Simulation summary

Formula & Space group & Case & Theory & Result \\
\hline
Hf₂MoMn₃ & No. 166 & - & DFT (r2SCAN) & elastic constant (C11) 267 GPa; elastic constant (C12) 78.7 GPa; elastic constant (C13) 96.7 GPa; elastic constant (C33) 307 GPa; elastic constant (C44) 64.4 GPa; elastic constant (C14) 0.3 GPa \\
RuPdP & No. 216 & - & optB88-vdW & volume 14.9 Å³/atom \\
CaOBr₂ & No. 8 & - & DFT (r2SCAN) & mean electron effective mass 0.67 m_e \\
Hf₃GeN & No. 63 & - & r²SCAN with the coupling to phonons & Sommerfeld coefficient γ in r2SCAN 6.97 mJ/(mol K²) \\
Cd₃Zn₅Se₄Te₄ & No. 160 & -0.75% [0001] uniaxial strain & PET-OMAD-S (machine-learned potential) & volume 27.2 Å³/atom \\
KFePt₃O₈ & No. 8 & - & DFT (r2SCAN) & cohesive energy with spin-orbit coupling 4.40 eV/atom \\
Pd3Zn7 & C2/m & - & DFT (r2SCAN) & permittivity at 633 nm (ε1) -11; permittivity at 633 nm (ε2) 6.3 \\
Dy₂Pd₂Cd & No. 127 & - & DFT (r2SCAN) & formation energy -0.85 eV/atom \\
Pd₂BiTe & No. 57 & - & DFT (r2SCAN) & resistivity times mean free path along worst axis 21.3 ×10⁻¹⁶ Ω m² \\
WIr₅ & No. 65 & - & DFT (r2SCAN) & theoretical band gap 0.00 eV \\
orthorhombic iron disulphide & - & biaxially strained by +0.75% in the (001) plane & DFT (r2SCAN) & theoretical band gap 1.23 eV \\
HfV3O8 & Immm & - & AM05 & theoretical band gap 0.00 eV \\
TiCoCuIn & No. 216 & - & DFT (r2SCAN) & shear modulus 68.6 GPa; Young's modulus 176 GPa; Poisson ratio 0.29; density 8.11 g/cm³; hydrostatic bulk modulus 137 GPa; universal anisotropy index 1.0 \\
Ba₂BiCl & No. 166 & - & r²SCAN+rVV10 & electron mass (in the ab plane) 0.44 m_e; electron mass (along c) 0.38 m_e \\
PdSiS & No. 29 & - & DFT (r2SCAN) & electron mass (along c) 0.19 m_e; electron mass (along a) 0.19 m_e; electron mass (along b) 0.28 m_e \\
beta-gallia & No. 12 & oxygen self-interstitial next to an indium-for-gallium substitution & DFT (r2SCAN) & metastable transition level above valence band (0/-1) 2.12 eV; metastable transition level above valence band (-1/-2) 2.17 eV \\
Sr2Pd2Sn & Fdd2 & - & DFT (r2SCAN) & nearest neighbours (Pd–Sn) 2.69 Å; nearest neighbours (Sr–Pd) 3.21 Å \\
Ti2CoIr2CuIn2 & P-4m2 & - & DFT (r2SCAN) & volume 15.3 Å³/atom \\
Zr2NiRuBi2 & I-42d & - & DFT (r2SCAN) & distance to the next valence band 0.10 eV \\
BaZnOTe & No. 63 & - & r²SCAN+rVV10 & field gradient Vzz (Te) -26.8 ×10²¹ V/m²; field gradient's asymmetry (Te) 0.34 \\
Ba₂MnTe₃ & No. 62 & - & r²SCAN+rVV10 & electron density of states mass 0.57 m_e; effective density of conduction states at 300 K 1.1e+19 per cm³; distance to the next conduction band of its spin 0.07 eV; hole mass 1.6 m_e; hole density of states mass 1.5 m_e; effective density of valence states at 300 K 4.4e+19 per cm³ \\
Sr2AlGeAs & P21/m & - & hybrid DFT (HSE06) & theoretical band gap 0.58 eV \\
Sr₂Cu₂O₅ & No. 55 & double counting: following, bands: pbesol, kelvin: 600 & PBEsol+DMFT at 600 K, paramagnetic & paramagnet's gap by DMFT 0.0 eV; mass enhancement by DMFT 1.12; electronic heat capacity coefficient γ by DMFT, per formula unit 3.2 mJ/(mol K²); paramagnet's largest lasting local moment along one axis by DMFT 0.04 μB; largest instantaneous local moment along one axis by DMFT 0.85 μB \\
RbK2NpO5 & Immm & - & DFT (r2SCAN) & formation energy -2.42 eV/atom \\